Computed values

| Crystal | Space group | Method | Result |
|---|---|---|---|
| K2CN2 | C2/m, No. 12 | r2SCAN+rVV10 | volume of the conventional unit cell 175.1 Å³; number of atoms in the cell 10 |
| Pt2PdGe | Fmmm, No. 69 | r2SCAN | volume of the conventional unit cell (Z = 8) 483.2 Å³ |
| CdS | P6_3/mmc, No. 194 | AM05 | volume of the conventional unit cell (4 atoms) 80.89 Å³ |
| CsK2Ag3Bi2 | R-3m | r2SCAN+rVV10 | volume of the conventional unit cell (hexagonal axes, 24 atoms) 787.7 Å³; volume per atom 32.82 Å³ |
| Tm2Mn2O7 | Fd-3m, No. 227 | PBE+U | volume of the conventional unit cell (88 atoms) 981.2 Å³; volume per atom 11.15 Å³ |
| CuAu-ordered Al0.5Ga0.5As | - | PET-MAD-S 1.6 (machine-learned potential) | volume of the conventional unit cell (4 atoms) 91.54 Å³; volume per atom 22.88 Å³ |
| Ca2NiPtZn | Imm2 | r2SCAN | volume of the conventional unit cell 198.9 Å³; number of atoms in the cell 10 |
| Li2BaMg4 | I4/mmm, No. 139 | r2SCAN | volume of the conventional unit cell 387.5 Å³; number of atoms in the cell 14; volume per atom 27.68 Å³ |
| Ba3Zn4Ge2 | C2/m, No. 12 | r2SCAN | volume of the conventional unit cell (18 atoms) 501.7 Å³; volume per atom 27.87 Å³ |
| WC | Cmcm, No. 63 | mBEEF | volume of the conventional unit cell (8 atoms) 90.15 Å³ |
| TiCoGe | Pnma, No. 62 | PBEsol | volume of the conventional unit cell (12 atoms) 160.3 Å³ |
| AlGaN2 | R-3m, No. 166 | PET-OMAD-S+D3(BJ) (machine-learned potential) | volume of the conventional unit cell (hexagonal axes) 104.2 Å³; number of formula units Z 3; volume per atom 8.681 Å³ |
| ordered PtPdGe0.5Si1.5 | Pm, No. 6 | SevenNet-0 (machine-learned potential) | volume of the conventional unit cell (8 atoms) 125.4 Å³; volume per atom 15.67 Å³ |
| BaNbS3 | P63/mmc | PBEsol | volume of the conventional unit cell 223.6 Å³; number of formula units Z 2; volume per atom 22.36 Å³ |
| ε-TeI4 | - | OFR2 | volume of the conventional unit cell (Z = 16) 3366 Å³ |
| BaHf2GeS6 | Pmc2_1, No. 26 | r2SCAN | volume of the conventional unit cell 485.8 Å³; number of formula units Z 2 |